When cubic gold (Au) (space group I-43d, #220) is calculated with r2SCAN, harmonic, at constant volume, the C_v (r2SCAN, harmonic, T = 298 K) is 24.6 J/(mol K). Experimentally, Au (Fm-3m) has a heat capacity of 6.15 cal/(mol K) (293 K, Cp).
When NaReO4 (space group I41/a) is calculated with r2SCAN+rVV10, harmonic, at constant volume, the C_v (r2SCAN, harmonic, T = 298 K) is 112.2 J/(mol K). As measured, it has a heat capacity of 133.89 J/(mol K) (298 K).
We ran r2SCAN, harmonic, at constant volume on Mg2SeS (space group P-4m2) and found that its C_v (r2SCAN, harmonic, T = 298 K) is 89.6 J/(mol K).
When hexagonal Ni2Si3 (space group P63/mmc, #194) is calculated with r2SCAN, harmonic, at constant volume, the C_v (r2SCAN, harmonic, T = 298 K) is 107.5 J/(mol K).
When BaO3 (space group Aea2) is calculated with r2SCAN, harmonic, at constant volume, the C_v (r2SCAN, harmonic, T = 298 K) is 80.4 J/(mol K).
We ran r2SCAN+rVV10, harmonic, at constant volume on Mg6Be24Se25S5 (space group P-4m2) (element: Mg) and found that its C_v (r2SCAN, harmonic, T = 298 K) is 1212 J/(mol K).
We ran r2SCAN, harmonic, at constant volume on cubic thorium dodecaboride (ThB12) (space group Fm-3m, #225) (element: Th) and found that its C_v (r2SCAN, harmonic, T = 298 K) is 170 J/(mol K).
When monoclinic LiBiBr4 (space group C2/m, #12) is calculated with r2SCAN+rVV10, harmonic, at constant volume, the C_v (r2SCAN, harmonic, T = 298 K) is 145.2 J/(mol K).
When orthorhombic LaYTe3 (space group Pnma, #62) is calculated with r2SCAN, harmonic, at constant volume, the C_v (r2SCAN, harmonic, T = 298 K) is 122.0 J/(mol K).
When tetragonal Mn3Co3Ga2 (space group P-4m2, #115) is calculated with r2SCAN, harmonic, at constant volume, the C_v (r2SCAN, harmonic, T = 298 K) is 182.4 J/(mol K).
When tetragonal Sc2Ni2In (space group P4/mbm, #127) is calculated with r2SCAN, harmonic, at constant volume, the C_v (r2SCAN, harmonic, T = 298 K) is 118.5 J/(mol K).
We ran r2SCAN, harmonic, at constant volume on tetragonal LaPd2B2C (space group I4/mmm, #139) and found that its C_v (r2SCAN, harmonic, T = 298 K) is 120.0 J/(mol K).